Q: What does r2SCAN give for Ga1 O3 Sb1 (space group P2_1/c)?
A: The maximum directional lattice thermal conductivity at 300 K from the Boltzmann transport equation with r2SCAN is 5.23 W/mK.

Task: estimate the SevenNet-0 (machine-learned potential) result for Ca4 O10 Sn3 (space group I4/mmm).
Answer: volume per atom 13.7 Å³/atom

Q: What does r2SCAN give for the (100) surface of HfPt8 (space group I4/mmm) (16.8 Å film)?
A: The E_surf is 2.25 J m⁻².

Q: What does r2SCAN give for Ag3 Ba2 Ni1 Si2 (space group P3m1)?
A: The volume per atom is 23.9 Å³/atom.

Task: estimate the r2SCAN result for As1 Li1 Mg1 O4 (space group Cmcm).
Answer: E_above_hull 8 meV atom⁻¹, atomisation energy per atom 4.68 eV atom⁻¹ and calculated density 3.84 g/cm3

Q: What does DD-PBE0 give for Ge3 Hf1 O8 (space group P2/m) (keeping the HfTi3O8 lattice)?
A: The calculated energy gap is 3.11 eV.

Q: What does r2SCAN give for Co3 H8 N22 (space group P2_1/c)?
A: The effective mass of holes in the b direction is 6.7 m0, the m* of holes at 7° from the normal to (001) is 18 m0 and the effective mass of holes at 7° to the a-axis is 42 m0.

Q: What does PET-OMat-S (machine-learned potential) give for Sc2N (space group P63mc)?
A: The bulk modulus B is 92 GPa.

Task: estimate the r2SCAN with HSE06 band edges result for La_Ca in Ca1 O6 Y2 Zr1 (space group R3) (defect formation energy minimized over growth conditions).
Answer: E_form (EF at midgap) -1.01 eV

Q: What does r2SCAN give for Au2 Cu2 Ge1 (space group C2/m)?
A: The ρ × λ (worst axis) is 16.7 ×10⁻¹⁶ Ω m².

Task: estimate the r2SCAN result for SrCaGe (space group Pnma).
Answer: formation energy E_f of the most favorable swap defect between two different elements 0.38 eV

Task: estimate the r2SCAN result for 151Eu Mössbauer spectroscopy of EuCm3(PO4)4 (space group Cm).
Answer: Eu isomer shift δ (vs. EuF3) 0.2 mm/s

Q: What does r2SCAN+rVV10 with HSE06 band edges give for N_S in In1 S3 Sc1 (space group Cmc2_1) (site 4a: 0 0.39 0.68) (remark: further charges may be stable)?
A: The E_ZPL (electron capture, initial charge 0) is 2.37 eV, the relaxation energy E_rel (electron capture, initial charge 0) is 0.57 eV, the average phonon energy ⟨ħω⟩ for electron trapping at a defect of charge 0 is 38 meV, the lower bound on the Huang–Rhys factor S for electron capture in charge state 0 is 15.1, the classical electron capture barrier for charge state 0 is 1.43 eV and the peak photon energy emitted if electron capture by the 0 charge state is radiative is 1.80 eV.

Q: What does r2SCAN+SOC give for Nb1 Se5 Te3 W3 (space group P3m1) (-3% uniaxial deformation along [0001])?
A: The DOS within ~0.4 eV of EF is 0.240 states/eV per atom.

Task: estimate the PBEsol result for B1 Cu1 Ti1 (space group R-3m).
Answer: formation energy from the elements -0.45 eV atom⁻¹

Q: What does r2SCAN give for Li1 S2 Y1 (space group R-3m)?
A: The electron effective mass in the ab plane is 0.46 m0 and the electron m* (∥ c) is 0.57 m0.